DFT results

## cubic Hf2KO6Y [Fm-3m]
DFT (PBE) results
unit-cell volume: 558.5 Å³
number of formula units Z: 4

## rhombohedral ordered Na0.2Li0.8 [R-3m]
DFT-LDA results
unit-cell volume (hexagonal axes, 15 atoms): 327.6 Å³

## LiNiCr(PO4)2 [Pmma]
r2SCAN+U results
unit-cell volume: 261.0 Å³
number of formula units Z: 2

## orthorhombic GePd
revTPSS results
unit-cell volume (8 atoms): 126.1 Å³
volume per atom: 15.76 Å³

## Sc6NiRu2Ir3 [C2/m]
r2SCAN+SOC results
unit-cell volume: 391.3 Å³
number of atoms in the cell: 24

## hexagonal LaNi4Sn2Y [P-6m2]
r2SCAN meta-GGA results
unit-cell volume (8 atoms): 150.7 Å³

## rhombohedral Cu5Rh3 [R-3m]
r2SCAN meta-GGA results
unit-cell volume (hexagonal axes, Z = 3): 301.2 Å³

## orthorhombic AlFeMnZn [Pmmm]
PET-OMat-S (machine-learned potential) results
unit-cell volume: 51.88 Å³
number of formula units Z: 1

## fluorite-type H2La [Fm-3m]
r2SCAN meta-GGA results
unit-cell volume: 181.9 Å³
number of formula units Z: 4

## NaRh2Zn3 [P6/mmm]
r2SCAN meta-GGA results
unit-cell volume (6 atoms): 98.58 Å³

## orthorhombic AlIn2 [Fddd]
PET-MAD-S 1.6 (machine-learned potential) results
unit-cell volume (48 atoms): 1109 Å³

## tetragonal O24Re4Sr11 [I41/a]
r2SCAN meta-GGA results
unit-cell volume: 2201 Å³
number of formula units Z: 4

## monoclinic ordered MgLaAgSi0.5Ge1.5 [C2]
SevenNet-0 (machine-learned potential) results
unit-cell volume: 427.8 Å³
number of atoms in the cell: 20

## cubic ordered In0.75Ga0.25P [P-43m]
r2SCAN meta-GGA results
unit-cell volume: 194.3 Å³
number of atoms in the cell: 8

## gamma-Si3N4 [Fd-3m]
PBE+D3 results
unit-cell volume (56 atoms): 463.1 Å³

## sphalerite-type CdSe
SevenNet-l3i5 (machine-learned potential) results
unit-cell volume (Z = 4): 239.5 Å³

## rhombohedral GaTe [R3m]
PET-MAD-S 1.6+D3(BJ) (machine-learned potential) results
unit-cell volume (hexagonal axes, 12 atoms): 363.0 Å³
volume per atom: 30.25 Å³

## hexagonal CoMg2Sn [P63/mmc]
r2SCAN meta-GGA results
unit-cell volume: 144.6 Å³
number of formula units Z: 2
volume per atom: 18.07 Å³

## CsScPt3 [P-3m1]
r2SCAN+rVV10 results
unit-cell volume: 1433 Å³
number of formula units Z: 8

## rhombohedral IrP3Si3 [R3m]
r2SCAN meta-GGA results
unit-cell volume (hexagonal axes): 355.3 Å³
number of formula units Z: 3
volume per atom: 16.92 Å³

## tetragonal Co2HfO4 [P41]
PBE+U results
unit-cell volume (28 atoms): 333.8 Å³

## AlB7As8 [Imm2]
PET-OMat-S+D3(BJ) (machine-learned potential) results
unit-cell volume: 616.4 Å³
number of atoms in the cell: 32
volume per atom: 19.26 Å³

## downeyite (O2Se)
HSE06+D3 results
unit-cell volume (Z = 8): 345.1 Å³

## ScGaS3 [P3m1]
PBE+D3(BJ) results
unit-cell volume (Z = 1): 105.2 Å³